First-principles data

r²SCAN+rVV10 run on KLaTe2 (R-3m, rhombohedral), (10-14) face finished: surface ionization energy = 4.86 eV
r²SCAN+rVV10 run on tetraindium triselenide (Pnnm, orthorhombic), (100) face, terminated by In over In and InSe, from the bulk band edges finished: surface ionization energy = 4.34 eV
r2SCAN run on Zn2AlO2N (Cmc2_1, orthorhombic), (010) face, terminated by AlN over Zn2O2, from the bulk band edges finished: surface ionization energy = 6.26 eV
HSE06 run on MgHgS2 (R3m, rhombohedral), (01-18) face, terminated by MgHgS2 over MgHgS2, from the bulk band edges finished: surface ionization energy = 6.42 eV
r2SCAN run on NaTcO(AsO4) (Pna21), (100) surface finished: surface ionization energy = 5.11 eV
HSE06 run on stannous metaphosphate (P2_1/c, monoclinic), (100) face, terminated by Sn over O, from the bulk band edges finished: surface ionization energy = 7.13 eV
HSE06 run on LaGaTeO6 (P-31c, trigonal), (10-11) face, terminated by half a plane of La over O, from the bulk band edges finished: surface ionization energy = 7.46 eV
HSE06 run on Rb4Fe2O5 (C2/c, monoclinic), (010) face, terminated by Rb over Rb and 2 O, from the bulk band edges finished: surface ionization energy = 3.52 eV
PBEsol run on SrPdTe (P-6m2, hexagonal), (11-20) face, 4.6 Å film finished: surface ionization energy = 3.88 eV
r2SCAN run on Ag2Ga2Se3S (C2, monoclinic), (001) face, terminated by Ag over Se, from the bulk band edges finished: surface ionization energy = 5.56 eV
r2SCAN run on KTe3O6F (R-3, rhombohedral), (10-11) face, terminated by O over Te2O2F, from the bulk band edges finished: surface ionization energy = 7.09 eV
r2SCAN run on SiB4O8 (I-4, tetragonal), (100) face finished: surface ionization energy = 8.20 eV
HSE06 run on LaTiF7 (P21/c), (10-1) surface, ending in La over 2 F, from the bulk band edges finished: surface ionization energy = 10.74 eV
HSE06 run on (H3O)Al(H5O2)F5·2H2O (Pc, monoclinic), (010) face, terminated by AlF4 over 6 H, from the bulk band edges finished: surface ionization energy = 9.78 eV
HSE06 run on Cs2Mn(SO4)2·6H2O (P21/c), (010) surface, ending in O over OH, from the bulk band edges finished: surface ionization energy = 6.47 eV
HSE06 run on SrCa3IrO6 (C2, monoclinic), (11-1) face, terminated by Sr over CaO2, from the bulk band edges finished: surface ionization energy = 3.49 eV
HSE06 run on Cu2SiS3 (Cmc2_1, orthorhombic), (110) face, terminated by CuSiS2 over Cu2S2, from the bulk band edges finished: surface ionization energy = 5.95 eV
LDA run on In2TeSe, neutral antisite tellurium on the selenium sublattice in a sheet, 36-atom cell (remark: doubtful) finished: ionization energy = 5.86 eV
r²SCAN+U run on CoSnTeO6 (P-31c), (0001) surface, ending in half a plane of Co over 3 O, from the bulk band edges finished: surface ionization energy = 7.44 eV
r2SCAN run on Cs4MgBi2 (R-3m, rhombohedral), (0001) face finished: surface ionization energy = 2.41 eV
r2SCAN run on BaAl2Ti2O8 (P-3, trigonal), (0001) face finished: surface ionization energy = 5.33 eV
r2SCAN run on Ir3Si7 (Im-3m), (211) surface, ending in 4 Si over 2 Si, from the bulk band edges finished: surface ionization energy = 5.02 eV
HSE06 run on Sc2GeS4 (Pnma, orthorhombic), (001) face, terminated by Ge over S and S, from the bulk band edges finished: surface ionization energy = 5.46 eV
HSE06 run on RaRhF6 (R-3m, rhombohedral), (11-20) face, 3.8 Å film finished: surface ionization energy = 8.41 eV
HSE06 run on CsHSi2O5 (Pnma, orthorhombic), (011) face, terminated by half a plane of H over O, from the bulk band edges finished: surface ionization energy = 7.18 eV
HSE06 run on In2Ga2AlSb5 (I-4m2, tetragonal), (100) face, 6.7 Å film finished: surface ionization energy = 4.94 eV
PBEsol run on CsYCdBr6 (P312, trigonal), (11-20) face, 7.2 Å film finished: surface ionization energy = 6.73 eV
r2SCAN run on half-Heusler YPdSb (F-43m), (110) surface, ending in YPdSb over YPdSb, from the bulk band edges finished: surface ionization energy = 3.63 eV
r2SCAN run on iridarsenite (iridium diarsenide), (100) face, terminated by As over Ir, from the bulk band edges finished: surface ionization energy = 5.31 eV
PBEsol run on scheelite-type thulium orthovanadate, (001) face, 5.5 Å film finished: surface ionization energy = 7.00 eV
r²SCAN+rVV10 run on GaAlSb2 (I-42d), (110) surface, ending in GaAlSb2 over GaAlSb2, from the bulk band edges finished: surface ionization energy = 4.85 eV
HSE06 run on M-type GdTaO4 (C2/c), (010) surface, 16.5 Å film finished: surface ionization energy = 8.06 eV